First-principles data

According to PBEsol, Sc2PN (R-3m) has a unit cell volume (hexagonal axes, Z = 3) of 171.1 Å³. According to HSE06, L12 AuPd3 has a unit cell volume (4 atoms) of 62.30 Å³. According to PBE, tetragonal CuLi2F3 (I4/mmm) has a conventional cell volume (Z = 2) of 125.2 Å³. According to PET-MAD-S 1.6 (machine-learned potential), 3C-elemental silver has a volume of the unit cell of 69.85 Å³ and a number of atoms in the cell of 4. According to r2SCANh, triclinic LiSr3Zr4(AsO4)8 (P1) has a unit cell volume (Z = 1) of 724.3 Å³ and a volume per atom of 15.09 Å³. According to r2SCAN+D3(BJ), monoclinic SnTiTe4 (P2/m) has a cell volume V of 181.4 Å³ and a number of atoms in the cell of 6. According to EAM (force field), PdPt2 (Immm) has a unit cell volume (6 atoms) of 89.00 Å³. According to AM05, zinc-blende beryllia has a volume of the unit cell of 55.22 Å³ and a number of formula units Z of 4. At the PBEsol level, rhombohedral Ba2PtCu (R3m) shows a volume of the conventional unit cell (hexagonal axes) of 418.9 Å³, a number of atoms in the cell of 12 and a volume per atom of 34.91 Å³. According to r2SCAN, rhombohedral Ge2Sn2S3Se (R3m) (remark: doubtful: it relaxed to a cell whose proportions differ from the given one's by over 8%) has a volume of the unit cell (hexagonal axes) of 581.4 Å³ and a number of formula units Z of 3. At the PBE level, oP10-iron tetraboride shows a unit cell volume of 71.70 Å³, a number of formula units Z of 2 and a volume per atom of 7.170 Å³. According to r2SCAN, tetragonal Zr3Rh2 (P4/mmm) has a unit-cell volume of 186.9 Å³ and a number of formula units Z of 2. At the r2SCAN+rVV10 level, trigonal YBeBr (P-3m1) shows a cell volume V (Z = 2) of 138.7 Å³. At the r2SCAN level, orthorhombic SmNiSi2 (Cmcm) shows a unit cell volume of 267.4 Å³, a number of atoms in the cell of 16 and a volume per atom of 16.71 Å³. According to PET-OMat-S (machine-learned potential), orthorhombic CsKCl2 (Cmcm) has a conventional cell volume (16 atoms) of 602.0 Å³ and a volume per atom of 37.62 Å³. At the WC level, tetragonal VAu (P4/mmm) shows a unit cell volume of 29.90 Å³ and a number of formula units Z of 1. At the MACE-MPA-0 (machine-learned potential) level, orthorhombic V2Ni3 (Cmcm) shows a unit cell volume (Z = 4) of 235.2 Å³. At the PBE level, Ti5SnS4 (P-6m2) shows a volume of the conventional unit cell (Z = 1) of 159.1 Å³. At the PBEsol level, rhombohedral La2Ir3Ge (R-3m) shows a volume of the unit cell (hexagonal axes) of 335.1 Å³ and a number of atoms in the cell of 18. At the rev-vdW-DF2 level, triclinic Ta2Te8ICl (P1) shows a volume of the conventional unit cell (12 atoms) of 369.4 Å³. At the r2SCAN level, tetragonal Sc4AsS4 (I4/m) shows a volume of the unit cell of 364.1 Å³, a number of atoms in the cell of 18 and a volume per atom of 20.23 Å³. At the PBE level, cubic Lu6AuIn (Pm-3) shows a unit cell volume (8 atoms) of 207.6 Å³. At the SG4 level, La5YSe4 (I4/m) shows a unit-cell volume of 569.5 Å³ and a number of atoms in the cell of 20. According to PBEsol, Ag2AlInS2Te2 (C2) has a unit cell volume of 423.3 Å³ and a number of formula units Z of 2. At the r2SCAN+rVV10 level, monoclinic KNaTiO3 (C2/c) shows a conventional cell volume of 336.2 Å³ and a number of atoms in the cell of 24. According to PBEsol, monoclinic ScGa2B3N6 (Cm) has a unit cell volume (Z = 2) of 212.8 Å³. At the r2SCAN+D3(BJ) level, monoclinic ScSbO4 (P2_1/c) shows a unit cell volume of 140.7 Å³ and a number of formula units Z of 2. At the HSE06 level, tetragonal Na2MgSiSe4 (I-42m) shows a unit cell volume (Z = 2) of 375.3 Å³. At the PET-OMAD-S (machine-learned potential) level, tetragonal Na2BaSrSb2 (P-4m2) shows a unit cell volume (6 atoms) of 228.1 Å³. According to r2SCAN, orthorhombic calcium orthostannate (Ca2SnO4) (Pbam) has a unit cell volume (14 atoms) of 182.3 Å³ and a volume per atom of 13.02 Å³. According to r2SCAN, hexagonal Ta3CdP2S2 (P-62m) has a cell volume of 437.3 Å³ and a number of formula units Z of 3. According to r2SCAN, trigonal RbY2AsS2 (P-3m1) has a volume of the conventional unit cell of 159.7 Å³ and a number of formula units Z of 1.